{"formula": "monoclinic CdLi2S2Se2Si", "sg": "Pc, no. 7", "xc": "DFT (r2SCAN)", "threshold energy for strong absorption (10 per micrometer) [eV]": 3.596, "optical reflectance for 589 nm light [%]": 17.19, "589 nm refractive index": 2.416, "k at 589 nm": 0.000, "193 nm refractive index": 2.319, "k at 193 nm": 1.188}
{"formula": "tetragonal F3Sn", "sg": "P42/mcm, no. 132", "xc": "r²SCAN shifted to the HSE06 gap", "RI at 589 nm (polarization ⊥ c)": 1.73, "n (E ∥ c, λ = 589 nm)": 1.72}
{"formula": "cubic Ga6O12SSr4", "sg": "I-43m, no. 217", "xc": "DFT (LDA)", "theoretical VBM–CBM gap [eV]": 2.4}
{"formula": "hexagonal Mg3Zr4", "sg": "P63/m, no. 176", "xc": "DFT (r2SCAN)", "number of 4d electrons per zirconium atom in filled states": 3.3, "EF-referenced center of mass of the occupied Zr 4d partial DOS [eV]": -1.26}
{"formula": "Ga2TeSe4", "sg": "I4/m", "case": "F on Se's site", "xc": "r²SCAN+rVV10 with HSE06 band edges", "ZPL position for electron capture by a center of charge 0 [eV]": 1.20, "relaxation energy for electron capture in charge state 0 [eV]": 1.07, "mean phonon energy of the q → q − 1 electron-capture transition with q = 0 [meV]": 9, "lower bound on the Huang–Rhys factor S for electron capture in charge state 0": 116.9, "classical barrier for electron capture by multiphonon emission at a center of charge 0 [eV]": 0.00}
{"formula": "Cu2ZrRuO6", "sg": "P1", "xc": "DFT (r2SCAN)", "largest local moment [μ_B]": 0.99, "magnetisation μ0M [T]": 0.00}
{"formula": "tetragonal Ag3Al2InSe6", "sg": "I-4, no. 82", "xc": "r²SCAN+rVV10", "energy above the hull (EAH) [meV atom⁻¹]": 1, "cohesive energy of the solid [eV per atom]": 3.63, "D_calc [g cm⁻³]": 5.28}
{"formula": "tetragonal N2SiZn", "sg": "I-42d, no. 122", "case": "biaxially strained by +2.4% in the (001) plane, cell otherwise fixed", "xc": "DFT (PBEsol)", "strain-induced change in total energy [meV atom⁻¹]": 15.80, "average of the two in-plane principal stresses (tension taken as positive) [GPa]": 9.966}
{"formula": "NH4CsF2", "sg": "Pnma", "xc": "DFT (r2SCAN)", "energy above the hull (EAH) [meV atom⁻¹]": 0.0, "cohesive energy of the solid [eV per atom]": 3.49, "D_calc [g cm⁻³]": 3.10}
{"formula": "cubic Sn", "sg": "Pa-3, no. 205", "xc": "DFT (LDA)", "theoretical VBM–CBM gap [eV]": 0.0, "observed": "Sn (α, Fd-3m): band gap 0.0 eV (300 K)"}
{"formula": "orthorhombic Ba4Ga3Ge", "sg": "Pmm2, no. 25", "xc": "DFT (r2SCAN)", "cell parameter a [Å]": 4.427, "lattice parameter b [Å]": 4.985, "length of lattice vector c [Å]": 12.68}
{"formula": "Sc3IrO7", "sg": "C2221", "xc": "hybrid DFT (HSE06)", "theoretical VBM–CBM gap [eV]": 1.6}